{"formula": "Pd2CuGe4", "sg": "R-3m", "xc": "DFT-r2SCAN", "quadrupole coupling size (Cu) [MHz]": 21.5, "highest NQR line (Cu) [MHz]": 10.8}
{"formula": "trigonal MnScInF6", "sg": "P312", "xc": "r2SCAN+U and HSE06", "highest polar longitudinal frequency [cm-1]": 540}
{"formula": "Hf2WPd", "sg": "Cmmm", "xc": "DFT-PBEsol", "remark": "doubtful: it relaxed to a cell whose proportions differ from the given one's by over 8%", "volume [Å³/atom]": 17.8}
{"formula": "orthorhombic Y2ScAl", "sg": "Imm2", "xc": "DFT-r2SCAN", "permittivity at 633 nm (ε1)": 0.66, "permittivity at 633 nm (ε2)": 18}
{"formula": "rhombohedral La6BiO12", "sg": "R-3", "xc": "DFT-r2SCAN", "states at the Fermi level [per eV per atom]": 0.51}
{"formula": "In4SeS3", "sg": "Pmn21", "xc": "r2SCAN+rVV10", "remark": "elastically unstable", "elastic constant (C44) [GPa]": -6.6, "elastic constant (C55) [GPa]": 8.3, "elastic constant (C66) [GPa]": -8.8}
{"formula": "hexagonal Sc3PdPt2Ga3", "sg": "P-62m", "xc": "DFT-r2SCAN", "wavelength (dip in reflectance) [nm]": 440, "reflectance (dip in reflectance) [%]": 45}
{"formula": "monoclinic Ta2NbW3C4", "sg": "Pm", "xc": "RPA@r2SCAN", "remark": "doubtful: it includes the strain energy of another functional's geometry", "energy of mixing from TaNb2C2 and TaW2C2 in the R-3m structure [meV/atom]": -0.676}
{"formula": "monoclinic Au2SnBi", "sg": "Pm", "xc": "DFT-r2SCAN", "colour CIELAB (L*)": 89, "colour CIELAB (a*)": 2, "colour CIELAB (b*)": 2, "colour CIELAB (C*)": 3}
{"formula": "antiperovskite Na3OCl", "xc": "DFT-r2SCAN", "electron Frohlich coupling": 4.19, "electron polaron binding [meV]": 133, "electron polaron mass [m_e]": 1.0, "hole Frohlich coupling": 13.0, "mean longitudinal polar phonon [meV]": 30}
{"formula": "orthorhombic Sr2YZn4Si4", "sg": "Immm", "xc": "DFT-r2SCAN", "absorption of a small sphere in water (400 to 700 nm) [μm²/μm³]": 11, "absorption of a small sphere in water (700 to 1350 nm) [μm²/μm³]": 7.7}
{"formula": "monoclinic Y6Ga2S", "sg": "P21/c", "xc": "DFT-r2SCAN", "remark": "metallic, and in good metals electrons carry most of the heat", "bulk over shear modulus": 1.70, "longitudinal sound speed [km/s]": 4.68, "transverse sound speed [km/s]": 2.69, "mean sound speed [km/s]": 2.98, "Debye temperature [K]": 296, "minimum lattice thermal conductivity [W/(m K)]": 0.62}
{"formula": "zirconium tritelluride (001) on top of tantalum hemicarbide (01-11)", "xc": "r2SCAN+rVV10", "work of separation [J/m²]": 1.48, "shortest distance across [Å]": 2.81, "contact potential [eV]": 0.39}
{"formula": "orthorhombic Ca2SnS3", "sg": "Immm", "xc": "DFT-r2SCAN", "nearest neighbours (Ca–S) [Å]": 2.84, "nearest neighbours (Sn–S) [Å]": 2.87}
{"formula": "orthorhombic Sr7GeN6", "sg": "Pbcn", "case": "native nitrogen interstitial (N_i), assuming phase equilibrium with the bulk decomposition products", "xc": "r2SCAN with HSE06 band edges", "remark": "further charges may be stable", "formation energy with Fermi level at valence band top (charge +3) [eV]": -0.40, "formation energy with Fermi level at valence band top (charge +2) [eV]": -0.09, "formation energy with Fermi level at valence band top (charge +1) [eV]": -0.26, "formation energy with Fermi level at valence band top (charge 0) [eV]": 1.11, "formation energy with Fermi level at valence band top (charge -1) [eV]": 3.37}
{"formula": "trigonal Sn2PoS6", "sg": "P-31m", "xc": "r2SCAN+rVV10 shifted to the HSE06 gap", "refractive index at long wavelengths": 3.01, "electronic permittivity": 9.05, "refractive index at 589 nm": 3.46, "birefringence at long wavelengths": 0.305, "birefringence at 589 nm": 0.464, "onset of direct absorption at 1 per μm [eV]": 2.52}
{"formula": "ZrMoGeC", "sg": "P-6m2", "xc": "DFT-PBEsol", "shear modulus [GPa]": 107, "Young's modulus [GPa]": 271}
{"formula": "Ca2Ir2Zn", "sg": "C2/c", "xc": "DFT-r2SCAN", "site moments (Ir) [μB]": 0.31}
{"formula": "Ca8IrIn2", "sg": "C2/m", "xc": "DFT-r2SCAN", "colour CIELAB (L*)": 79, "colour CIELAB (a*)": -1, "colour CIELAB (b*)": 3, "colour CIELAB (C*)": 4}
{"formula": "tetragonal La2Zn3Ga4Sn", "sg": "P-4m2", "xc": "DFT-r2SCAN", "unscreened plasma energy of free electrons [eV]": 3.11, "least unscreened plasma energy over polarisations [eV]": 1.90, "lowest plasmon [eV]": 13.02, "plasmonic quality −ε1/ε2 at 633 nm": 0.11, "sunlight absorbed by an opaque piece [%]": 36, "daylight through a 10 nm film [%]": 17}
{"formula": "tetragonal HfGeAs", "sg": "P4/nmm", "xc": "DFT-r2SCAN", "mean interband ε2 from 800 to 2500 nm": 19}
{"formula": "monoclinic NaMg3(HAsO4)2(AsO4)", "sg": "C2/c", "xc": "DFT-HSE06", "computed band gap [eV]": 5.69}
{"formula": "rhombohedral Ba4Nb2WO12", "sg": "R-3m", "xc": "DFT-r2SCAN", "magnetic moment [μB/atom]": 0.00}
{"formula": "CaMg2As2 (0001) on top of tin telluride (111)", "xc": "r2SCAN+rVV10", "work of separation [J/m²]": 0.702, "shortest distance across [Å]": 2.92, "interface dipole [eV]": -0.508}
{"formula": "Tl2ScInO6", "sg": "R3", "xc": "r2SCAN shifted to the HSE06 gap", "refractive index at 589 nm (across c)": 2.48, "refractive index at 589 nm (along c)": 2.34}
{"formula": "monoclinic Ba3Sb2O6", "sg": "C2/m", "xc": "DFT-r2SCAN", "mean Bader basin volume (Ba) [Å³]": 25.3, "mean Bader basin volume (Sb) [Å³]": 17.5, "mean Bader basin volume (O) [Å³]": 15.9}
{"formula": "monoclinic Sn4PtS9Se", "sg": "Cm", "case": "lead dopant on a tin site (Pb_Sn) (site 4 of 4), doped with 12.5% lead", "xc": "HSE06+D3", "computed widest gap near the Fermi level [eV]": 1.411, "computed gap between filled and empty levels [eV]": 1.411}
{"formula": "Ni2AlP", "sg": "P21/c", "xc": "DFT-r2SCAN", "absorption of a small sphere in water (400 to 700 nm) [μm²/μm³]": 15, "absorption of a small sphere in water (700 to 1350 nm) [μm²/μm³]": 5.5}
{"formula": "BaErAgSe3", "sg": "Cmcm", "xc": "r2SCAN and r2SCAN+rVV10", "static dielectric constant": 15.5}
{"formula": "trigonal Rb3PbNi2F9", "sg": "P-3m1", "xc": "r2SCAN+U", "mean spins with what they induce (Ni) [μB]": 2}
{"formula": "orthorhombic perovskite lanthanum scandate", "case": "temperature: 300, mass of: La, mass: 164.9", "xc": "Boltzmann equation in r2SCAN, with La's mass set to 164.9", "share of the lattice thermal conductivity that is tunnelling between modes at 300 K by the Boltzmann equation in r2SCAN, with one element's mass changed [%]": 8.10, "share of the heat-carrying phonons' scattering that is by four-phonon collisions at 300 K by the Boltzmann equation in r2SCAN, with one element's mass changed [%]": 7.8, "free path beyond which half of the heat is carried at 300 K by the Boltzmann equation in r2SCAN, with one element's mass changed [nm]": 79.6, "lattice thermal conductivity along a at 300 K by the Boltzmann equation in r2SCAN, with one element's mass changed [W/(m K)]": 4.75, "lattice thermal conductivity along b at 300 K by the Boltzmann equation in r2SCAN, with one element's mass changed [W/(m K)]": 5.33, "lattice thermal conductivity along c at 300 K by the Boltzmann equation in r2SCAN, with one element's mass changed [W/(m K)]": 5.66}
{"formula": "rhombohedral MgCoFe4O8", "sg": "R3m", "xc": "r2SCAN+U", "magnetic moment [μB/atom]": 0.50}